DFT results

| Crystal | Symmetry | Case | Method | Remark | Result |
|---|---|---|---|---|---|
| S8O | Pca21 | - | r2SCAN+rVV10 | - | electron band mass 1.80 m_0 |
| cubic Cs2CaMgF6 | Fm-3m | - | LDA | doubtful: it includes the strain energy of another functional's geometry | ΔEf -3.62 eV/atom |
| orthorhombic Sr2HfSe4 | Pbam | temperature: 300 | derived from AMSET without the carriers' screening of phonons (r2SCAN's bands fitted to HSE06's, with spin-orbit coupling), and from the phonons' Boltzmann equation (r2SCAN+rVV10) | - | peak n-type ZT at 900 K with the lattice thermal conductivity scaled from 300 K 0.57 |
| tetragonal Sc5CoNi2In2 | P4/mbm | - | r2SCAN | - | number of electrons in occupied 3d states per Sc atom 1.9; scandium 3d band centre (filled states only, Fermi level at zero) -1.86 eV; number of electrons in occupied 3d states per Co atom 7.9; cobalt 3d band centre (filled states only, Fermi level at zero) -1.98 eV; number of electrons in occupied 3d states per Ni atom 8.9; nickel 3d band centre (filled states only, Fermi level at zero) -2.30 eV |